Calculations on Zn3Co [I4/mmm] with r2SCAN meta-GGA yield a mass density of 8.33 g/cm³, a cohesive energy (E_coh) of 2.32 eV atom⁻¹ and a density of states at the Fermi level of 0.134 per eV per atom.

With a learned potential, we obtain for melt-quenched amorphous Si–As–Te–Se (15 at.% Si, 25 at.% As, 22.2 at.% Te and 37.8 at.% Se) a ρ of 4.104 g/cm³, an atomic number density of 30.468 atoms/nm³ and an average coordination number Z of 2.574.

Calculations on BaCuAlGe2 [I-4m2] with r2SCAN meta-GGA yield a mass density of 5.89 g/cm³.

With r²SCAN+rVV10, we obtain for rock salt YP [Fm-3m] a mass density of 4.38 g/cm³, a cohesive energy (E_coh) of 5.83 eV atom⁻¹ and a density of states at the Fermi level of 0.077 per eV per atom. In the lab, it shows a density of 4.32 g/cm³ (X-ray) and a cohesive energy of 1051 kJ/mol (heats of formation).

Calculations on sulvanite NbCu3S4 [P-43m] with r2SCAN meta-GGA yield a mass density of 4.15 g/cm³, a decomposition energy ΔEd (compound minus competing phases) of -60 meV per atom and a cohesive energy (E_coh) of 4.45 eV atom⁻¹.

With r2SCAN meta-GGA, we obtain for ScMn3O6 [Ia-3] a mass density of 4.66 g/cm³, a decomposition energy ΔEd (compound minus competing phases) of 28 meV per atom and a cohesive energy (E_coh) of 5.58 eV atom⁻¹.

With r²SCAN+rVV10, we obtain for melt-quenched amorphous Ge–Te–Se (36 at.% Ge, 32 at.% Te and 32 at.% Se) (remark: a learned potential made the glass) a ρ of 4.832 g/cm³, a Young's modulus of 19.009 GPa, an average atomic coordination of 2.727, an average bond distance of 2.525 angstrom and a formation energy of -0.066 eV atom⁻¹.

Calculations on rock salt HfN [Fm-3m] with r2SCAN meta-GGA yield a mass density of 13.82 g/cm³, a decomposition energy ΔEd (compound minus competing phases) of 37 meV per atom, a cohesive energy (E_coh) of 7.52 eV atom⁻¹ and a density of states at the Fermi level of 0.30 per eV per atom. As measured, HfN (Fm-3m) has a density of 13.6 g/cm³ (NaCl type) and a cohesive energy of 7.57 eV per atom (cubic, atomization energy from thermochemical data at 298 K).

Calculations on LiPt2Al4 [R-3m] with GGA-PBEsol yield a mass density of 7.89 g/cm³ and a density of states at the Fermi level of 0.32 per eV per atom.

Calculations on Ni2Lu4C5 [Pmm2] with r2SCAN meta-GGA yield a mass density of 10.06 g/cm³, a decomposition energy ΔEd (compound minus competing phases) of -21 meV per atom, a cohesive energy (E_coh) of 6.36 eV atom⁻¹ and a density of states at the Fermi level of 0.20 per eV per atom.

With r²SCAN+rVV10, we obtain for melt-quenched amorphous SiPNaBaOx (Si:P:Na:Ba = 61:21:12:6) (remark: a learned potential made the glass) a ρ of 2.572 g/cm³, a Young's modulus of 50.0 GPa, an average cation coordination of 4.36, an average bond distance of 1.845 angstrom and a formation energy of -2.80 eV atom⁻¹.

With r2SCAN meta-GGA, we obtain for Y5S4 [R-3m] (remark: metallic, and in good metals electrons carry most of the heat) a mass density of 4.63 g/cm³, a hydrostatic bulk modulus of 84.5 GPa, a Debye temperature of 314 K and a lower limit of lattice thermal conductivity of 0.73 W m-1 K-1.

With r²SCAN+rVV10, we obtain for melt-quenched amorphous AlZrYOx (Al:Zr:Y = 68:20:12) (remark: a learned potential made the glass) a ρ of 3.957 g/cm³, a Young's modulus of 132.039 GPa, an average cation coordination of 5.036, an average bond distance of 1.953 angstrom and a formation energy of -3.396 eV atom⁻¹.

With r2SCAN meta-GGA, we obtain for Mo2MgCN2 [R-3m] a mass density of 7.21 g/cm³, a decomposition energy ΔEd (compound minus competing phases) of 57 meV per atom, a cohesive energy (E_coh) of 5.73 eV atom⁻¹ and a density of states at the Fermi level of 0.23 per eV per atom.

Calculations on a-Fe–Hf–B (69 at.% Fe, 17 at.% Hf and 14 at.% B) with r2SCAN meta-GGA (remark: a learned potential made the glass) yield a ρ of 9.36 g/cm³.

Calculations on Fe2Sr3O6 [Cc] with r²SCAN+U yield a mass density of 4.84 g/cm³ and a decomposition energy ΔEd (compound minus competing phases) of 50 meV per atom.